Calculations on Sc11Pd4Ga9 in Cmmm with r2SCAN yield an energy above hull of 7 meV/atom, a cohesive energy of 4.36 eV/atom, a states at Fermi level of 0.48 per eV per atom, an unenhanced Sommerfeld coefficient of 27.1 mJ/(mol K²) and a density of 5.82 g/cm³. With r2SCAN, we obtain for Sc2NbRh5B2 in No. 127 an energy above hull of 39 meV/atom, a cohesive energy of 6.22 eV/atom, a states at Fermi level of 0.35 per eV per atom, an unenhanced Sommerfeld coefficient of 8.2 mJ/(mol K²) and a density of 8.70 g/cm³. Calculations on Tm2NiSn6 in No. 65 with r2SCAN (remark: 4f levels left out) yield an energy above hull of 0.0 meV/atom, a states at Fermi level of 0.31 per eV per atom, an unenhanced Sommerfeld coefficient of 6.57 mJ/(mol K²), a density of 8.68 g/cm³ and a formation energy with spin-orbit coupling of -0.445 eV/atom. Calculations on Ti5TaRh2 in No. 139 with r2SCAN yield an energy above hull of 95 meV/atom, a cohesive energy of 5.69 eV/atom, a states at Fermi level of 0.78 per eV per atom, an unenhanced Sommerfeld coefficient of 14.64 mJ/(mol K²), a density of 8.25 g/cm³ and a formation energy with spin-orbit coupling of -0.407 eV/atom. With r2SCAN, we obtain for Ti4GeAs7 in No. 6 an energy above hull of 49 meV/atom, a cohesive energy of 4.23 eV/atom, a states at Fermi level of 0.25 per eV per atom, an unenhanced Sommerfeld coefficient of 7.0 mJ/(mol K²) and a density of 6.51 g/cm³. Calculations on Hf2Ni3CuGa2 in No. 156 with r2SCAN yield an energy above hull of 10 meV/atom, a cohesive energy of 5.08 eV/atom, a states at Fermi level of 0.29 per eV per atom, an unenhanced Sommerfeld coefficient of 5.52 mJ/(mol K²), a density of 10.67 g/cm³ and a formation energy with spin-orbit coupling of -0.549 eV/atom. Calculations on Bi2ZnF11 in No. 72 with r2SCAN yield an energy above hull of 102 meV/atom, a cohesive energy of 3.22 eV/atom, a states at Fermi level of 0.13 per eV per atom, an unenhanced Sommerfeld coefficient of 4.3 mJ/(mol K²), a density of 5.55 g/cm³ and a formation energy with spin-orbit coupling of -2.021 eV/atom. Calculations on CuMnS4 in No. 14 with r2SCAN yield an energy above hull of 59 meV/atom, a cohesive energy of 3.61 eV/atom, a states at Fermi level of 0.29 per eV per atom, an unenhanced Sommerfeld coefficient of 4.14 mJ/(mol K²) and a density of 3.98 g/cm³. Calculations on Na2Mn2As2O in I4/mmm with r2SCAN yield an energy above hull of 102 meV/atom, a cohesive energy of 3.39 eV/atom, a states at Fermi level of 0.29 per eV per atom, an unenhanced Sommerfeld coefficient of 4.76 mJ/(mol K²) and a density of 4.34 g/cm³. With r2SCAN, we obtain for La5MgAg4 in P4/mmm an energy above hull of 15 meV/atom, a cohesive energy of 3.51 eV/atom, a states at Fermi level of 0.83 per eV per atom, an unenhanced Sommerfeld coefficient of 19.6 mJ/(mol K²) and a density of 6.71 g/cm³. With r2SCAN, we obtain for Ba4In3Ge in Pmm2 an energy above hull of 36 meV/atom, a cohesive energy of 3.00 eV/atom, a states at Fermi level of 0.21 per eV per atom, an unenhanced Sommerfeld coefficient of 4.00 mJ/(mol K²) and a density of 5.06 g/cm³. With r2SCAN, we obtain for Nb6AlSn in No. 38 an energy above hull of 41 meV/atom, a cohesive energy of 5.88 eV/atom, a states at Fermi level of 0.52 per eV per atom, an unenhanced Sommerfeld coefficient of 9.84 mJ/(mol K²), a density of 8.05 g/cm³ and a formation energy with spin-orbit coupling of -0.204 eV/atom. Calculations on scandium trialuminide (ScAl3) in No. 194 with r2SCAN yield an energy above hull of 51 meV/atom, a cohesive energy of 4.13 eV/atom, a states at Fermi level of 0.42 per eV per atom, an unenhanced Sommerfeld coefficient of 3.92 mJ/(mol K²) and a density of 3.04 g/cm³. Measurements on ScAl3 (Pm-3m) find a density of 3.032 g/cm³ (X-ray density). Calculations on Y2Ir4CuGa3 in No. 115 with r2SCAN yield an energy above hull of 62 meV/atom, a cohesive energy of 5.60 eV/atom, a states at Fermi level of 0.41 per eV per atom, an unenhanced Sommerfeld coefficient of 9.7 mJ/(mol K²), a density of 11.54 g/cm³ and a formation energy with spin-orbit coupling of -0.672 eV/atom. Calculations on MnPd14Bi in P4/mmm with r2SCAN yield an energy above hull of 21 meV/atom, a cohesive energy of 4.09 eV/atom, a states at Fermi level of 1.04 per eV per atom, an unenhanced Sommerfeld coefficient of 39.2 mJ/(mol K²), a density of 11.78 g/cm³ and a formation energy with spin-orbit coupling of -0.139 eV/atom. With r2SCAN, we obtain for Ca8Cu2Au in Cm an energy above hull of 96 meV/atom, a cohesive energy of 2.67 eV/atom, a states at Fermi level of 0.83 per eV per atom, an unenhanced Sommerfeld coefficient of 21.6 mJ/(mol K²), a density of 3.01 g/cm³ and a formation energy with spin-orbit coupling of -0.137 eV/atom. With r2SCAN, we obtain for Co6Al19 in No. 12 an energy above hull of 9 meV/atom, a cohesive energy of 4.21 eV/atom, a states at Fermi level of 0.27 per eV per atom, an unenhanced Sommerfeld coefficient of 16.0 mJ/(mol K²) and a density of 4.06 g/cm³. Calculations on RbCeRhS3 in No. 11 with r²SCAN+rVV10 yield an energy above hull of 145 meV/atom, a cohesive energy of 4.84 eV/atom, a states at Fermi level of 0.47 per eV per atom, an unenhanced Sommerfeld coefficient of 6.60 mJ/(mol K²) and a density of 4.43 g/cm³. With r²SCAN+rVV10, we obtain for Ba6PSe2Br3 in No. 12 an energy above hull of 0.0 meV/atom, a cohesive energy of 4.31 eV/atom, a states at Fermi level of 0.34 per eV per atom, an unenhanced Sommerfeld coefficient of 9.7 mJ/(mol K²) and a density of 4.85 g/cm³. Calculations on Zn8Ga2Al in C2/m with r2SCAN yield an energy above hull of 47 meV/atom, a cohesive energy of 1.87 eV/atom, a states at Fermi level of 0.24 per eV per atom, an unenhanced Sommerfeld coefficient of 6.2 mJ/(mol K²) and a density of 6.72 g/cm³. Calculations on AcPaNi2Si2 in No. 164 with r2SCAN yield an energy above hull of 8 meV/atom, a cohesive energy of 5.46 eV/atom, a states at Fermi level of 0.31 per eV per atom, an unenhanced Sommerfeld coefficient of 4.38 mJ/(mol K²), a density of 8.83 g/cm³ and a formation energy with spin-orbit coupling of -0.724 eV/atom. Calculations on Pt5RhSe12 in No. 12 with r²SCAN+rVV10 yield an energy above hull of 12 meV/atom, a cohesive energy of 4.27 eV/atom, a states at Fermi level of 0.20 per eV per atom, an unenhanced Sommerfeld coefficient of 8.6 mJ/(mol K²), a density of 8.82 g/cm³ and a formation energy with spin-orbit coupling of -0.439 eV/atom. Calculations on VNiGa in P63/mmc with r2SCAN yield an energy above hull of 0.0 meV/atom, a cohesive energy of 4.40 eV/atom, a states at Fermi level of 0.57 per eV per atom, an unenhanced Sommerfeld coefficient of 4.02 mJ/(mol K²) and a density of 7.75 g/cm³. With r2SCAN, we obtain for LiCaNp2O8 in No. 12 an energy above hull of 64 meV/atom, a cohesive energy of 5.80 eV/atom, a states at Fermi level of 0.55 per eV per atom, an unenhanced Sommerfeld coefficient of 15.7 mJ/(mol K²), a density of 6.55 g/cm³ and a formation energy with spin-orbit coupling of -2.916 eV/atom.